DFT results

Compound & Space group & Method & Result \\
\hline
Cd5ZnSe6 & P31m, #157 & r2SCAN meta-GGA & unit cell volume (Z = 1) 333.5 Å³; volume per atom 27.79 Å³ \\
ScAl2 & P6/mmm, #191 & HSE06 hybrid DFT & unit cell volume (Z = 1) 54.65 Å³ \\
La2RhPd & C2/m, #12 & r2SCAN meta-GGA & unit cell volume (16 atoms) 395.4 Å³ \\
SrCuSBr & P4/nmm, #129 & r2SCAN meta-GGA & unit cell volume (Z = 2) 187.3 Å³ \\
K5NaSe3 & P-62m & DFT (PBEsol) & unit cell volume (9 atoms) 320.2 Å³; volume per atom 35.58 Å³ \\
ordered AlAs0.5Sb0.5 & P-4m2, #115 & PBE+D3 & unit cell volume 105.6 Å³; number of atoms in the cell 4 \\
Cu15BeB16PSe31 & P1, #1 & r²SCANh & unit cell volume 1069 Å³; number of formula units Z 1 \\
cubic Rb2KCrF6 & - & CHGNet 0.3.0 (machine-learned potential) & unit cell volume 724.5 Å³; number of atoms in the cell 40 \\